First-principles data

crystal; symmetry; theory; result
orthorhombic CuRbS3Zr; Cmcm; HSE06+D3; "cell volume (Z = 4) 510.0 Å³; volume per atom 21.25 Å³"
monoclinic Sc2Sn4Zr3; P2_1/c; r2SCAN meta-GGA; "cell volume 421.9 Å³; number of atoms in the cell 18"
rhombohedral PtS6SnTi; R3; r2SCAN+D3(BJ); "cell volume (hexagonal axes, Z = 3) 559.4 Å³; volume per atom 20.72 Å³"
orthorhombic Al5Cu5Sr2; Cmmm; r2SCAN meta-GGA; cell volume (24 atoms) 420.0 Å³
Hf2RhAu3; P4mm; rMS-RPBEl; "cell volume 105.3 Å³; number of formula units Z 1"
monoclinic Cu4SSb4Se3Te4; Pm; MACE-MPA-0+D3(BJ) (machine-learned potential); "cell volume 392.2 Å³; number of formula units Z 1"
monoclinic Ag2MgO6Se2; C2/m; r2SCAN meta-GGA; "cell volume 286.2 Å³; number of atoms in the cell 22"
monoclinic Cs4O5Rb2Zn2; C2/m; r2SCAN meta-GGA; cell volume (26 atoms) 630.0 Å³
orthorhombic In2N6Sc3Y; Pmm2; PET-MAD-S 1.6+D3(BJ) (machine-learned potential); cell volume (12 atoms) 146.4 Å³
B2 AlCo; -; revPBE+D3; cell volume (Z = 1) 22.06 Å³
orthorhombic CaIrRu; Imma; HSE06 hybrid DFT; "cell volume (12 atoms) 210.2 Å³; volume per atom 17.52 Å³"
orthorhombic LiO5V2; Pmn2_1; r2SCAN+U; "cell volume 188.8 Å³; number of atoms in the cell 16"
rhombohedral Ag2I6InY; R3; GGA-PBEsol; "cell volume (hexagonal axes) 1067 Å³; number of atoms in the cell 30; volume per atom 35.55 Å³"
tetragonal AgAu2Y; I4/mmm; MACE-MPA-0 (machine-learned potential); "cell volume 166.6 Å³; number of formula units Z 2; volume per atom 20.83 Å³"
trigonal Co2Fe3; P-3m1; GGA-PBEsol; "cell volume 61.16 Å³; number of atoms in the cell 5; volume per atom 12.23 Å³"
TiPt2S2Se4; P3m1; r2SCAN+D3(BJ)+SOC; "cell volume 189.0 Å³; number of formula units Z 1; volume per atom 21.00 Å³"